Calculated properties

Crystal	Space group	Case	Functional	Transverse speed of sound in a polycrystal [km/s]	Elastic Debye temperature [K]	lab value
Ti2VB6	R-3m, #166	-	PET-OMAD-S (machine-learned potential)	7.155	1161	-
Y4PS3	Pm-3m, #221	-	PET-OMAD-S (machine-learned potential)	3.082	372.3	-
NiCu2	Immm, #71	-	PBEsol	2.756	414.2	-
wurtzite SiGe	P63mc	-	PBEsol	3.805	452.7	-
ZnCdAl4O8	F-43m, #216	-	MACE-MPA-0+D3(BJ) (machine-learned potential)	3.979	614.3	-
Mg4AgAu3Sb4	P-43m	-	PET-OMAD-S (machine-learned potential)	1.605	190.7	-
Ga3AlP4	R3m, #160	-	PBEsol	3.722	451.9	-
InGaN2	R-3m, #166	biaxially strained by -2% in the (0001) plane	PBEsol	3.842	578.8	-
RbK3Br4	Pm-3m, #221	-	PET-OMAD-S (machine-learned potential)	1.599	159.8	-
La4AsP3	Pm-3m	-	PET-OMAD-S (machine-learned potential)	1.802	200.3	-
K4H3Br	Pm-3m	-	PET-OMAD-S (machine-learned potential)	2.308	250.9	-
ZrTaC2	P4/mmm, #123	-	PET-OMAD-S (machine-learned potential)	3.922	570.5	-
Ge2SiC	P-4m2, #115	biaxially strained by -3% in the (001) plane	PBEsol	3.754	497.6	-
BaCO3 (barium carbonate)	R3m, #160	[0001] axis strained uniaxially by +1.5%	PBEsol	2.331	314.8	-
Sc2GaN3	I4/mmm, #139	[001] axis strained uniaxially by -4.5%	PBEsol	5.258	792.0	-
zinc-blende germanium carbide	-	-	PET-OMAD-S (machine-learned potential)	4.896	704.0	-
NiGa	Pm-3m, #221	with the lattice vectors of RuGa	PBEsol	1.875	264.8	-
K3NaCl4	Pm-3m, #221	-	PBEsol	2.298	249.4	-
Cu3InGa2O6	C2/m, #12	-	PET-OMAD-S (machine-learned potential)	2.889	424.8	-
wurtzite gallium monophosphide	-	-	PBEsol	3.553	431.7	GaP (F-43m): transverse speed of sound 3.75 km/s; GaP (zincblende, F-43m): Debye temperature 445 K
LaLuV2O8	I-4m2	-	PBEsol	2.817	393.1	-
Ba3Sr5	I4/mmm, #139	-	PBEsol	1.211	106.1	-
Mg3ZnSe4	Cm, #8	-	PET-OMAD-S (machine-learned potential)	2.004	229.2	-
Al2AsSb	P-4m2, #115	-	PBEsol	2.890	323.6	-
K2BiSbO6	R3	-	PBEsol+D3	2.324	304.4	-
TlCd	P4/mmm	-	PBEsol	0.698	80.65	-
CsRbO6Br2	R3m, #160	-	PBEsol	1.619	201.2	-
Zr2N2S	P-3m1	+1.5% biaxial strain in the (0001) plane	PBEsol	3.829	520.7	-
AlIn2P2As	I-4m2	-	PBEsol	2.740	313.7	-
La2PTe	P4/mmm	-	PET-OMAD-S (machine-learned potential)	1.770	191.5	-
CuPd3	Pm-3m	-	MEAM (force field)	2.092	292.9	-
TaMo3	Cmmm, #65	-	PBEsol	3.034	402.2	-